With r²SCAN, we obtain for Ba2AgAl4Si3 (P-4m2) a hull distance of 91 meV atom⁻¹, a crystal binding energy relative to isolated atoms of 3.80 eV atom⁻¹, a density of states at the Fermi level of 0.31 per eV per atom, a band-structure Sommerfeld coefficient γ$_{band}$ of 7.4 mJ/(mol K²) and a ρ$_{calc}$ of 4.33 g/cm^3. With r²SCAN, we obtain for HfP$_4$V$_6$ (P$\bar{6}$m2) a hull distance of 59 meV atom⁻¹, a crystal binding energy relative to isolated atoms of 5.29 eV atom⁻¹, a density of states at the Fermi level of 0.56 per eV per atom, a band-structure Sommerfeld coefficient γ$_{band}$ of 14.4 mJ/(mol K²), a ρ$_{calc}$ of 6.79 g/cm^3 and an energy of formation including the spin-orbit interaction of -0.930 eV atom⁻¹. With r²SCAN, we obtain for Mg$_2$Rh$_3$Ti (P4/mmm) a hull distance of 24 meV atom⁻¹, a crystal binding energy relative to isolated atoms of 4.80 eV atom⁻¹, a density of states at the Fermi level of 0.33 per eV per atom, a band-structure Sommerfeld coefficient γ$_{band}$ of 4.62 mJ/(mol K²) and a ρ$_{calc}$ of 7.63 g/cm^3. Calculations on LiH2PO4 (Pna21) with r²SCAN yield an isochoric heat capacity C$_V$ at T = 50 K of 16.8 J/(mol K), an isochoric heat capacity C$_V$ at T = 100 K of 39.2 J/(mol K), an isochoric heat capacity C$_V$ at T = 200 K of 76.8 J/(mol K), an isochoric heat capacity C$_V$ at T = 298 K of 104.8 J/(mol K), an isochoric heat capacity C$_V$ at T = 600 K of 150.4 J/(mol K) and an isochoric heat capacity C$_V$ at T = 1000 K of 172.8 J/(mol K). With PBEsol+DMFT, we obtain for Se$_2$Ti (I4$_1$/amd) an electronic specific heat coefficient of 1.515 mJ/(mol K²). With r2SCAN+U, we obtain for Cu3Ni4ZrO12 (Im-3) a hull distance of 93 meV atom⁻¹, a density of states at the Fermi level of 0.17 per eV per atom, a band-structure Sommerfeld coefficient γ$_{band}$ of 8.2 mJ/(mol K²) and a ρ$_{calc}$ of 6.41 g/cm^3. Calculations on Ba2Sr3Sn4 (P21/c) with r²SCAN yield a hull distance of 24 meV atom⁻¹, a crystal binding energy relative to isolated atoms of 3.28 eV atom⁻¹, a density of states at the Fermi level of 0.89 per eV per atom, a band-structure Sommerfeld coefficient γ$_{band}$ of 18.90 mJ/(mol K²), a ρ$_{calc}$ of 4.84 g/cm^3 and an energy of formation including the spin-orbit interaction of -0.786 eV atom⁻¹. Calculations on B$_4$HfNb (P6/mmm) with r²SCAN yield a hull distance of 0.0 meV atom⁻¹, a crystal binding energy relative to isolated atoms of 7.17 eV atom⁻¹, a density of states at the Fermi level of 0.22 per eV per atom, a band-structure Sommerfeld coefficient γ$_{band}$ of 3.12 mJ/(mol K²), a ρ$_{calc}$ of 9.13 g/cm^3 and an energy of formation including the spin-orbit interaction of -0.913 eV atom⁻¹. Calculations on GaNbNi (F$\bar{4}$3m) with r²SCAN yield an isochoric heat capacity C$_V$ at T = 50 K of 11.1 J/(mol K), an isochoric heat capacity C$_V$ at T = 100 K of 38.4 J/(mol K), an isochoric heat capacity C$_V$ at T = 200 K of 62.1 J/(mol K), an isochoric heat capacity C$_V$ at T = 298 K of 68.7 J/(mol K), an isochoric heat capacity C$_V$ at T = 600 K of 73.2 J/(mol K) and an isochoric heat capacity C$_V$ at T = 1000 K of 74.1 J/(mol K). With r²SCAN, we obtain for Nb4SnC2P (P-6m2) a hull distance of 13 meV atom⁻¹, a crystal binding energy relative to isolated atoms of 6.65 eV atom⁻¹, a density of states at the Fermi level of 0.43 per eV per atom, a band-structure Sommerfeld coefficient γ$_{band}$ of 8.00 mJ/(mol K²), a ρ$_{calc}$ of 7.64 g/cm^3 and an energy of formation including the spin-orbit interaction of -0.696 eV atom⁻¹. With GGA-PBEsol, we obtain for AgAlTi (P6$_3$/mmc) a minimum optical phonon frequency ω$_{min}$ at the Γ point (imaginary modes negative) of 84.28 1/cm, an average linear thermal expansion coefficient at room temperature of 12.05 ppm/K, a Grüneisen coefficient at a temperature of 300 K of 1.792, a Cp (300 K) of 72.54 J/(mol K) and a third-law entropy at 298.15 K of 96.33 J/(mol K). Calculations on O$_6$RuSr$_4$ (R$\bar{3}$c) with r²SCAN yield an isochoric heat capacity C$_V$ at T = 50 K of 44 J/(mol K), an isochoric heat capacity C$_V$ at T = 100 K of 113 J/(mol K), an isochoric heat capacity C$_V$ at T = 200 K of 197 J/(mol K), an isochoric heat capacity C$_V$ at T = 298 K of 232 J/(mol K), an isochoric heat capacity C$_V$ at T = 600 K of 262 J/(mol K) and an isochoric heat capacity C$_V$ at T = 1000 K of 270 J/(mol K).